1. tetragonal Mg5AgZn2 (I4/mcm, no. 140): r2SCAN states at the Fermi level per eV per atom of its element (Ag 4d) 0.019, states at the Fermi level per eV per atom of its element (Zn 3d) 0.004
2. hexagonal BaZnGe (P63/mmc, no. 194), (0001) in-plane biaxial strain of +1.6%: HSE06 density of states within about 0.2 eV of the Fermi level 0.082 states/eV per atom, energy relative to the unstrained cell 4.413 meV/atom, mean in-plane stress, positive in tension 1.573 GPa
3. orthorhombic C5H5NO5S (P212121, no. 19): r²SCAN+rVV10 energy above hull 353 meV/atom, cohesive energy 4.71 eV/atom, density 1.91 g/cm³
4. SrBiSe3 (C2/m): PET-OMat-S (machine-learned potential) lowest optical phonon at the zone centre (negative if imaginary) 43.16 cm⁻¹
5. orthorhombic Rb2VCl5 (Fmm2, no. 42): HSE06 calculated least direct gap 3.03 eV
6. rhombohedral AgPd3Te6 (R3, no. 146): r²SCAN+rVV10 permittivity at 633 nm (ε1) -8.9, permittivity at 633 nm (ε2) 23
7. triclinic Ni8SnAs2 (P-1, no. 2), (001) surface plane, film thickness 6.0 Å: HSE06 calculated band gap 0.0 eV
8. Fe5Ni2 (I4/mmm): PBEsol+DMFT at 600 K with a fixed double counting magnetic ions' share of the states at the poorer edge of the gap by DMFT, taken as 0 if there is no gap or a wide band sets it 0.00 %, mean lasting moment of the Fe atoms by DMFT 2.01 μB
9. cubic HfTaF6 (Fm-3m, no. 225): SevenNet-l3i5 (machine-learned potential) (remark: without LO-TO splitting) highest zone-center phonon frequency 512 cm⁻¹
10. orthorhombic NiPt (Pmc21, no. 26): HSE06 calculated band gap 0.0 eV [experimental value: Pt0.5Ni0.5 (alloy, disordered fcc, Fm-3m): band gap = 0 eV (a metal, no gap)]
11. tetragonal RbPu2Cl5 (I4/mcm, no. 140): r²SCAN+rVV10 nearest neighbours (Pu–Cl) 2.87 Å, nearest neighbours (Rb–Cl) 3.37 Å
12. Ba2ZrVO6 (I4/mmm): r²SCAN+U electron density of states mass 2.1 m_e, effective density of conduction states at 300 K 7.4e+19 per cm³, distance to the next conduction band of its spin 0.12 eV, hole mass 5.3 m_e, hole density of states mass 5.7 m_e, effective density of valence states at 300 K 3.4e+20 per cm³
13. PdxNi1−xTe2 (x = 0.25) (P-3m1, no. 164), random alloy: r²SCAN+rVV10 mixing energy 4.6 meV/atom, interaction parameter 0.074 eV per shared site, density 7.79 g/cm³, volume above Vegard's law 0.3 %
14. triclinic C20H30N10P2PtS2 (P-1, no. 2): r²SCAN+rVV10 bulk modulus 14 GPa
15. monoclinic TaON (tantalum oxide nitride) (C2/m, no. 12), V_Ta, 4i site at (0.19, 0, 0.8), under the growth conditions most favorable for the defect: r²SCAN with HSE06 band edges formation energy with Fermi level in mid gap 7.02 eV
16. Ti5Si3 on Ge(111): r²SCAN with HSE06 band edges electron barrier 0.532 eV, hole barrier 0.121 eV
17. Mn2Al4GaGe (P-3m1), 2 + 2 superlattice: PET-OMat-S (machine-learned potential) volume 15 Å³ per atom
18. AgLiHgSiSe4 (I-4): HSE06 calculated band gap 1.5 eV
19. Pt2CrSe6 (C2/m), at 300 K: r²SCAN+rVV10 cubic forces at classical thermal displacements percent of harmonic 17, four phonon percent of heat carrying phonons scattering 7, tunnelling percent of conductivity 1
20. orthorhombic Ta12RhAuSb2 (Pmm2, no. 25): HSE06 volume 18 Å³ per atom
21. Al2Se3 (Cc), at 600 K: r2SCAN lattice thermal conductivity (a) 2.3 W/(m K), lattice thermal conductivity (b) 2.0 W/(m K), lattice thermal conductivity (c) 3.2 W/(m K)
22. cubic TaMo15 (Pm-3m, no. 221), (001) in-plane biaxial strain of +1.5%: EAM (force field) volume 16 Å³ per atom
23. triclinic ZnCo(PO4)(OH) (P-1, no. 2): r²SCAN+U rms displacement at 298 K (H, a) 0.129 Å, rms displacement at 298 K (H, b) 0.193 Å, rms displacement at 298 K (H, c) 0.148 Å, rms displacement at 298 K (P, a) 0.074 Å, rms displacement at 298 K (P, b) 0.073 Å, rms displacement at 298 K (P, c) 0.086 Å
24. SmCuPb (P63/mmc): r2SCAN plasma frequency 2.78 eV, rms Fermi velocity 5.14 ×10⁵ m/s, resistivity times mean free path 35.2 ×10⁻¹⁶ Ω m², lowest plasma frequency 2.00 eV, highest plasma frequency 3.09 eV, resistivity times mean free path along best axis 30.6 ×10⁻¹⁶ Ω m²